| Compound | Space group | Case | Theory | Result | experiment |
|---|---|---|---|---|---|
| AlGaCu$_{2}$Se$_{4}$(103) surface | #121 | terminated by half a plane of Cu, with Se and Ga beneath and, on the other side, terminated by half a plane of Cu, with Se and Al beneath | DFT (r2SCAN) | average surface formation energy 0.48 J/m²; half the trace of the mean surface stress tensor (tensile positive) 0.3 N/m | - |
| KMgCl3 | Pnma | - | diffusion Monte Carlo on cohesion (with LDA's fixed nodes) | diffusion Monte Carlo cohesive energy 3.52 eV atom⁻¹ | - |
| TeSe | #1 | nitrogen dopant on a selenium site, 1a position with (x, y, z) = (0.73, 0.77, 0.84) | r2SCAN+rVV10 with HSE06 band edges | spectral width of the emission at T = 300 K (e⁻ capture, initial q = 0) 0.29 eV | - |
| cubic barium titanate | - | - | TM | computed E$_{g}$^dir 2.016 eV | band gap = 3.41 eV (thermal gap from high-temperature equilibrium conductivity (above 600 C), conductivity minimum vs PO2) |